With r2SCAN, we obtain for orthorhombic copper zinc indium sulfide CuZn$_3$InS$_5$ (C222$_1$, #20) a shear modulus μ of 32 GPa and a Young's modulus of 85 GPa.

With HSE06, we obtain for monoclinic rubidium uranium neptunium sulfide Rb$_2$UNp$_2$S$_6$ (C2/m, #12) a calculated bandgap energy of 2.02 eV.